Calculations on TaNb3As2Bi2 in Cm with PBEsol yield a unit cell volume (16 atoms) of 314.6 Å³.
With PET-OMat-S (machine-learned potential), we obtain for TiNbCo4 in R-3m a unit cell volume (hexagonal axes, 36 atoms) of 448.0 Å³ and a volume per atom of 12.45 Å³.
Calculations on NiMo in Pm-3m with PET-OMat-S (machine-learned potential) yield a unit cell volume of 26.72 Å³, a number of formula units Z of 1 and a volume per atom of 13.36 Å³.
With rev-vdW-DF2, we obtain for Ge2ZnO2BrCl in P-1 a unit cell volume of 257.5 Å³ and a number of atoms in the cell of 14.
Calculations on YSc3Al4Ge4 in Cm with r2SCAN yield a unit cell volume (24 atoms) of 444.4 Å³.
With PBEsol, we obtain for HgBe6Te7 in I-4m2 a unit cell volume of 662.8 Å³ and a number of formula units Z of 2.
Calculations on La12Ni2Sn3 in I4/mmm with r2SCAN yield a unit cell volume of 1072 Å³ and a number of formula units Z of 2.
With HSEsol, we obtain for In4SnTe8 in R3m a unit cell volume (hexagonal axes, 39 atoms) of 1283 Å³.
With r2SCAN, we obtain for AgCu2AsSe4 in Fmm2 a unit cell volume of 728.4 Å³ and a number of formula units Z of 4.
With r2SCAN, we obtain for Nb2Cr in I4/mmm a unit cell volume (Z = 2) of 95.40 Å³ and a volume per atom of 15.90 Å³.
Calculations on Ge2Te5 in C2/m with r2SCAN yield a unit cell volume (Z = 2) of 466.0 Å³.
With SevenNet-l3i5 (machine-learned potential), we obtain for cubic perovskite TlNiF3 a unit cell volume of 71.26 Å³ and a number of atoms in the cell of 5.
With GFN1-xTB (tight binding), we obtain for ordered Al0.75Ga0.25As in P-43m a unit cell volume (8 atoms) of 177.8 Å³.
Calculations on body-centered cubic Al with MEAM (force field) yield a unit cell volume of 33.60 Å³ and a number of atoms in the cell of 2.
Calculations on ordered Cd0.5Zn0.5O in R3m with SevenNet-l3i5 (machine-learned potential) yield a unit cell volume (hexagonal axes) of 175.7 Å³, a number of atoms in the cell of 12 and a volume per atom of 14.64 Å³.
With r2SCAN+D3(BJ), we obtain for V5S2 in I4/mmm a unit cell volume of 192.4 Å³, a number of formula units Z of 2 and a volume per atom of 13.74 Å³.
Calculations on Ba3MgZn2 in P4/mmm with r2SCAN yield a unit cell volume of 218.6 Å³ and a number of formula units Z of 1.
With MACE-MPA-0 (machine-learned potential), we obtain for MgInI2Cl in P4/mmm a unit cell volume (Z = 1) of 167.7 Å³.
With HSE06, we obtain for LaZnSnH in P3m1 a unit cell volume (Z = 1) of 79.12 Å³.
With PBEsol, we obtain for Cu2PF in P-4m2 a unit cell volume (Z = 1) of 53.75 Å³.
With RPBE, we obtain for In4AsN3 in P-43m a unit cell volume (Z = 1) of 159.7 Å³.
Calculations on HfScW2Mo2 in Imm2 with PBEsol yield a unit cell volume of 212.9 Å³ and a number of atoms in the cell of 12.
With r2SCAN, we obtain for Sc4Au4SnGe3 in P-43m a unit cell volume of 249.5 Å³ and a number of atoms in the cell of 12.
With MACE-MPA-0 (machine-learned potential), we obtain for InGa3As4 in R3m a unit cell volume (hexagonal axes) of 604.4 Å³ and a number of formula units Z of 3.